We ran DFT (r2SCAN) on monoclinic Cu₅Au₅In₂ in C2/m and found that its worst-axis resistivity scaling figure of merit ρ0 × λ is 10.9 ×10⁻¹⁶ Ω m².
We ran DFT (r2SCAN) on tetragonal La₂YNi₂B₂N₃ in I4/mmm and found that its worst-axis resistivity scaling figure of merit ρ0 × λ is 29.8 ×10⁻¹⁶ Ω m².
When tetragonal AcAmB₁₂ in P4/mmm is calculated with DFT (r2SCAN), the worst-axis resistivity scaling figure of merit ρ0 × λ is 39.0 ×10⁻¹⁶ Ω m².
We ran DFT (r2SCAN) on Fe9Ge in C2/m and found that its worst-axis resistivity scaling figure of merit ρ0 × λ is 14.3 ×10⁻¹⁶ Ω m² and its spin polarization of the current is 69 %.